First-principles data

[r2SCAN with HSE06 band edges] HgBeS2 [Pna2_1, no. 33], S self-interstitial: unpaired electron number in the q = +2 state = 0.00, unpaired electron number in the q = +1 state = 1, unpaired electron number in the q = 0 state = 0.00
[TPSSh] Cs2NaInH6 [Fm-3m, no. 225], at 4.5 GPa: theoretical min. direct gap = 3.069 eV
[r²SCAN] FrCuO2 [Cmcm, no. 63]: electron effective mass along [001] = 0.82 m_0, me*[100] = 8.2 m_0, electron mass parallel to the b-axis = 33 m_0
[PBEsol+DMFT] CrMo3Fe16Rh4 [P-43m, no. 215]: largest lasting magnetic moment of any d shell in the paramagnetic regime = 2.976 Bohr magnetons, largest instantaneous d-shell moment m_inst = 3.461 Bohr magnetons
[r²SCAN] Ag2RhF8 [C2/m, no. 12]: elastic stiffness C46 = -1.5 GPa
[PBEsol] Ga3Al2AsNP3 [C222_1, no. 20], (001) plane strained biaxially by +0.5%: E_strain = 0.387 meV atom⁻¹, average in-plane stress (tensile positive) = 0.717 GPa
[r2SCAN shifted to the HSE06 gap] TaVO5 [P4/n, no. 85]: refractive index for 589 nm light polarised normal to the c axis = 2.32, n (E ∥ c, λ = 589 nm) = 2.24
[r²SCAN] Sc2Pd3Ga5 [Cmc2_1, no. 36]: first-neighbor distance r(Pd–Ga) = 2.49 Å, first-neighbor distance r(Sc–Pd) = 2.80 Å, first-neighbor distance r(Sc–Ga) = 2.88 Å
[r2SCAN+rVV10 with HSE06 band edges] kermesite (antimony oxysulfide), Te dopant on a Sb site, Wyckoff 2i, at 0.04 0.67 0.13 in direct coordinates (remark: further charges may be stable): transition level ε(+/0) measured from the VBM = 1.83 eV
[r2SCAN+rVV10] Cs3Sr2USe6 [C2/m, no. 12]: absolute local spin moment on U including SOC = 1.22 Bohr magnetons
[r²SCAN] Ni5Pt4Cu [C2/m, no. 12]: total magnetic moment per atom = 0.5 μB per atom
[HSE06+D3] C15 ZrCo2 [Fd-3m] (remark: in its own antiferromagnetic order): total magnetic moment per atom = 0.0 μB per atom
[HSE06+BSE] Rb2MgCl4 [I4/mmm, no. 139]: Eb (lowest direct exciton) = 0.896 eV, lowest bright exciton energy = 5.562 eV, refractive index at 589 nm including excitonic effects = 1.751
[r2SCANh] Bi8AuSc7(BO3)16 [P-1, no. 2]: theoretical energy gap including spin-orbit interaction = 2.85 eV, mass density = 5.68 g/cm³
[HSE06+SOC] Ba3Nb2O2(PO4)4 [P-1, no. 2], holes: maximum power factor per unit relaxation time (PF/τ) at 300 K = 5.1 ×10¹⁰ W/(m K² s), maximum power factor per unit relaxation time (PF/τ) at 600 K = 6.4 ×10¹⁰ W/(m K² s)
[r2SCAN+rVV10] C7H7IO [Pca21]: heat of formation = -0.1 eV per atom
[r2SCAN+rVV10] EuTh4As5 [C2/m]: density of states at the Fermi energy including spin-orbit interaction = 0.55 per eV per atom
[r²SCAN] CaCuGeO4·H2O [P21/c]: energy offset ΔE to the next same-spin valence band = 0.00 eV
[r²SCAN] LaRu6Ge3Si [P-6m2, no. 187] (remark: metallic, and in good metals electrons carry most of the heat): B/G ratio = 2.22, longitudinal wave velocity = 5.80 km/s, S-wave velocity VS = 3.08 km/s, Debye velocity = 3.44 km/s, T_Debye = 410 K, minimum lattice thermal conductivity κ_min = 1.1 W m-1 K-1
[r²SCAN] magnesium orthogermanate (Mg2GeO4) [Imma, no. 74]: total magnetic moment per atom = 0.0 μB per atom
[HSE06] Cu3Sc3SiSe8 [P-4, no. 81]: lowest optical phonon frequency at Γ (imaginary shown as negative) = 40.06 cm^-1
[r²SCAN] ScIrCuSi2 [I-4m2]: ε2^inter(3 eV) = 10, ε2^inter(5 eV) = 8.9
[r2SCAN with HSE06 band edges] clinopyroxene ZnSiO3 [C2/c], Si on Zn's site, site 4e at 0 0.77 0.25, in the growth that favours it most (remark: further charges may be stable): E_form at the VBM (q = +2) = -5.40 eV, E_form at the VBM (q = +1) = -0.71 eV, E_form at the VBM (q = 0) = 3.98 eV
[r2SCAN shifted to the HSE06 gap] Nd2MoO4(SeO3)2 [P-1]: index of refraction at 57° to the b-axis for a wavelength of 589 nm = 1.98, index of refraction at 33° to the b-axis for a wavelength of 589 nm = 2.02, 589 nm refractive index for polarization 41° off the c-axis = 2.04